Task: estimate the r²SCAN result for the neutral V_Ga defect in Li4GaAl3O8 (P1, triclinic).
Answer: net moment change per monovacancy (ΔM_vac) 3 μ_B

Q: What does r²SCAN give for MoAl6 (Cmcm, orthorhombic)?
A: The cell volume per atom is 16.6 A^3/atom.

Q: What does r²SCAN give for LaMnSi2 (Cmcm, orthorhombic)?
A: The elastic modulus c44 is 65.8 GPa, the elastic modulus c55 is 66.0 GPa and the elastic modulus c66 is 70.9 GPa.

Q: What does r²SCAN give for La2Ir3Al (R-3m, rhombohedral)?
A: The ratio of absorption cross-section to particle volume for a small sphere suspended in water at wavelengths of 400 to 700 nm is 12 μm²/μm³ and the ratio of absorption cross-section to particle volume for a small sphere suspended in water at wavelengths of 700 to 1350 nm is 4.6 μm²/μm³.

Q: What does r2SCAN+U give for Zn3Fe2O7 (Cmc21, orthorhombic)?
A: The convex hull distance ΔE_hull is 116 meV per atom and the ρ_calc is 5.87 g/cm3.

Task: estimate the SevenNet-l3i5 (machine-learned potential) result for NaLuSb2O6 (R3, rhombohedral).
Answer: wavenumber of the lowest-lying optical phonon at the Brillouin zone centre (negative if imaginary) 105.2 1/cm

Task: estimate the r²SCAN result for the 155Gd Mössbauer effect in LaGdCu2O2Se2 (P4mm, tetragonal).
Answer: Gd IS (vs. SmPd3 source) 0.55 mm/s, e²qQ for Gd 7.30 mm/s, zz component of the Gd electric-field-gradient tensor in its principal axis system 16.6 ×10²¹ V/m² and asymmetry parameter of the electric field gradient at Gd 0.00

Q: What does r²SCAN give for SrCaGa2Sn2 (P63/mmc, hexagonal)?
A: The minimum Ga–Sn interatomic distance is 2.73 angstrom, the minimum Sr–Ga interatomic distance is 3.16 angstrom and the minimum Ca–Sn interatomic distance is 3.29 angstrom.

Q: What does r2SCAN+rVV10 give for W3MoSe2S6 (P3m1, trigonal) (at 300 K)?
A: The lattice contribution to the thermal conductivity is 85 W/(m K), the kL (no isotope scattering) is 110 W/(m K), the lattice thermal conductivity at a crystallite size of 100 nm is 25 W/(m K), the lattice thermal diffusivity is 45 mm²/s, the heat capacity at constant volume (Cv) is 1.91 MJ/(m³ K) and the specific-heat-weighted anharmonic phonon linewidth in percent of frequency is 0.17.

Q: What does r²SCAN give for Rb2RuF8 (C2/m, monoclinic)?
A: The per-atom electron population of the occupied Rb(4p) states is 6.0, the normalized first moment of the occupied Rb 4p projected density of states about the VBM is -7.16 eV, the per-atom electron population of the occupied Ru(4d) states is 5.2, the normalized first moment of the occupied Ru 4d projected density of states about the VBM is -4.28 eV, the per-atom electron population of the occupied F(2p) states is 5.5 and the normalized first moment of the occupied F 2p projected density of states about the VBM is -2.46 eV.

Task: estimate the HSE result for the (010) surface plane of Hf2PtGe2 (C2/m, monoclinic) (6.1 Å film).
Answer: theoretical energy band gap 0.00 eV

Q: What does r2SCAN+rVV10 give for InGaAs2(001) [P-4m2] [zincblende (100)]/gallium arsenide (100) [F-43m], lattice match 2?
A: The closest atomic contact across the interface is 2.44 angstrom.

Task: estimate the r²SCAN result for the neutral V_Co defect in HfCo2Ga (P63/mmc, hexagonal) (32-atom cell, from the pure elements) (remark: doubtful: the cells may be in different spin or electronic states, so their differences needn't come from the stated change).
Answer: ΔEf -0.68 eV

Q: What does r²SCAN give for Ca3Ag4Zn4 (C2/m, monoclinic)?
A: The ratio of absorption cross-section to particle volume for a small sphere suspended in water at wavelengths of 400 to 700 nm is 25 μm²/μm³ and the ratio of absorption cross-section to particle volume for a small sphere suspended in water at wavelengths of 700 to 1350 nm is 2.9 μm²/μm³.

Task: estimate the r2SCAN+rVV10 result for calcium(110) [Fm-3m]/aluminum tantalate (010) [Pbcn] (remark: this method failed a lab check: work of separation).
Answer: ideal work of separation 1.25 J m⁻²

Task: estimate the GGA-PBEsol result for the (11-20) surface plane of Ba2PtNi (R3m, rhombohedral) (4.3 Å film).
Answer: average nearest-neighbor distance 2.708 angstrom, height difference between the highest and lowest nuclei in the film 2.130 angstrom and separation of the closest pair of atoms 2.381 angstrom

Q: What does r2SCAN+rVV10 with HSE06 band edges give for the V_Ga defect in Ga2TeSe4 (I4/m, tetragonal) (in the growth that favours it most) (remark: further charges may be stable)?
A: The formation energy in the +3 charge state with the Fermi level at the valence band maximum is 2.53 eV, the formation energy in the +1 charge state with the Fermi level at the valence band maximum is 1.99 eV, the formation energy in the 0 charge state with the Fermi level at the valence band maximum is 2.14 eV, the formation energy in the -1 charge state with the Fermi level at the valence band maximum is 2.41 eV and the formation energy in the -2 charge state with the Fermi level at the valence band maximum is 2.93 eV.

Q: What does r²SCAN give for CaCuP4O12 (C2/c, monoclinic)?
A: The Ca-projected mean phonon frequency is 227 1/cm, the Cu-projected mean phonon frequency is 185 1/cm, the P-projected mean phonon frequency is 637 1/cm and the O-projected mean phonon frequency is 527 1/cm.

Q: What does r²SCAN give for Ca5PbS6 (C2/m)?
A: The electron density-of-states effective mass is 0.93 m_0, the CB effective density of states at 300 K is 2.2e+19 per cm³, the energy separation to the next conduction band is 0.61 eV, the hole effective mass mh* is 2.9 m_0, the density of states effective mass of holes is 5.3 m_0 and the effective density of states for holes at T = 300 K is 3e+20 per cm³.

Task: estimate the r2SCAN+rVV10 result for Cs2CeP2S7 (C2, monoclinic).
Answer: electron effective mass m* 30.00 m_0

Task: estimate the r²SCAN result for chopinite Mg3(PO4)2 (at 600 K).
Answer: ω at 50% κph accumulation 86 1/cm and ω at 90% κph accumulation 222 1/cm

Q: What does r²SCAN give for Sr3Cu2In3 (C2/m, monoclinic)?
A: The CIELAB lightness L* is 82, the color coordinate a* is -2, the CIELAB b* is 5 and the C* (CIELAB color) is 6.

Task: estimate the GGA-PBEsol result for Ba3CaBe2N4 (Amm2, orthorhombic).
Answer: formation enthalpy -0.77 eV atom⁻¹

Task: estimate the r²SCAN result for Zr3CBi (Cmcm, orthorhombic).
Answer: formation enthalpy -0.71 eV atom⁻¹

Task: estimate the r2SCAN+rVV10 result for YSbSe3 (R-3, rhombohedral).
Answer: mh (∥ ab) 0.96 m_0 and m*h,∥c 0.43 m_0

Task: estimate the HSE result for a chemically disordered alloy of Ba0.5Ca0.5MoO4 (I41/a, tetragonal).
Answer: theoretical energy band gap 5.21 eV

Task: estimate the r²SCAN result for NiGe(001)/Ge(001) interface with Ga substituted for Ge (1.03×10¹⁴ per cm²) (remark: the contact is strongly strained; an idealized interface; this method failed its lab check).
Answer: ΔE vs. main interface site (Ge site, Ge interior) 0.55 eV, energy change on moving the dopant from the main interface site to the Ge lattice site in the seventh atomic layer on the Ge side 0.51 eV, substitutional impurity energy in the third atomic plane of germanium, referenced to the principal interface site 0.30 eV, total energy with the impurity replacing Ge in the first atomic layer of Ge minus that with it at the main interface site 0.24 eV, ΔE (substituting for Ge in NiGe atomic layer 2, relative to the main interface site) 0.00 eV and relative energy ΔE at the substitutional Ge site in the third atomic layer of NiGe (main interface site taken as zero) 0.11 eV

Task: estimate the r2SCAN+U result for TlCuScF6 (C2, monoclinic).
Answer: zz component of the Sc electric-field-gradient tensor in its principal axis system 1.96 ×10²¹ V/m², asymmetry parameter of the electric field gradient at Sc 0.70, unsigned quadrupole coupling constant (QCC) of Sc 10.4 MHz and highest-frequency Sc NQR line 2.12 MHz

Task: estimate the r2SCAN+rVV10 result for Hf(CN2)2 (Pnnm, orthorhombic).
Answer: formation enthalpy -0.60 eV atom⁻¹

Q: What does HSE give for CaTiF5 (P21/c)?
A: The max abs(m) in Ti atomic spheres is 0.70 μ_B.

Task: estimate the r²SCAN result for NiCuBi (P4/nmm, tetragonal).
Answer: hyperbolic spectral bandwidth Δ(ħω) 0.00 eV and average imaginary part of the interband relative permittivity (800–2500 nm) 32

Task: estimate the r²SCAN result for TlC3H2S (P-1).
Answer: elastic modulus c45 1.8 GPa, elastic modulus c46 0.4 GPa and elastic modulus c56 -0.3 GPa